BaYI5 in P2_1/m, Te_I / the study of a defect (r2SCAN+rVV10, against HSE06's band edges) / defect formation energy for a midgap Fermi level, minimized over the allowed atomic chemical potentials 0.72 eV
Na2Be3S4 in P-4m2, P_S / the study of a defect (r2SCAN, against HSE06's band edges, with one trapped carrier's self-interaction removed) / defect formation energy for a midgap Fermi level, minimized over the allowed atomic chemical potentials 0.55 eV
Tl4UO5 in I4/m, N on O's site / the study of a defect (r2SCAN, against HSE06's band edges) / defect formation energy for a midgap Fermi level, minimized over the allowed atomic chemical potentials 2.92 eV
Li4NCl in R-3m, C_N / the study of a defect (r2SCAN, against HSE06's band edges) / defect formation energy for a midgap Fermi level, minimized over the allowed atomic chemical potentials 2.36 eV
SrCu2O2 in I4_1/amd, N_O / the study of a defect (r2SCAN, against HSE06's band edges) / defect formation energy for a midgap Fermi level, minimized over the allowed atomic chemical potentials 3.15 eV
PbTiO3 in R-3, Al_Ti / the study of a defect (r2SCAN+rVV10, against HSE06's band edges) / defect formation energy for a midgap Fermi level, minimized over the allowed atomic chemical potentials -0.13 eV
Ba2AsI in R-3m, interstitial H / the study of a defect (r2SCAN+rVV10, against HSE06's band edges) / defect formation energy for a midgap Fermi level, minimized over the allowed atomic chemical potentials 0.89 eV / defect formation energy of interstitial hydrogen in the +1 charge state for EF at the top of the valence band -0.02 eV
AgMg2InTe4 in I-42m, interstitial H / the study of a defect (r2SCAN, against HSE06's band edges) / defect formation energy for a midgap Fermi level, minimized over the allowed atomic chemical potentials 1.71 eV / defect formation energy of interstitial hydrogen in the +1 charge state for EF at the top of the valence band 0.71 eV
Pb4PtTi3O12 in R3c, Tl_Pb / the study of a defect (r2SCAN, against HSE06's band edges) / defect formation energy for a midgap Fermi level, minimized over the allowed atomic chemical potentials 1.08 eV / classical capture barrier 0.22 eV
Ba2Ag2O3 in C2/m, N on O's site / the study of a defect (r2SCAN, against HSE06's band edges) / defect formation energy for a midgap Fermi level, minimized over the allowed atomic chemical potentials 3.89 eV / classical capture barrier 1.31 eV
Li2MgO2 in P-3m1, V_O / the study of a defect (r2SCAN, against HSE06's band edges) / defect formation energy for a midgap Fermi level, minimized over the allowed atomic chemical potentials 1.00 eV
Li3LuI6 in C2/m, I vacancy / the study of a defect (r2SCAN+rVV10, against HSE06's band edges) / defect formation energy for a midgap Fermi level, minimized over the allowed atomic chemical potentials 0.26 eV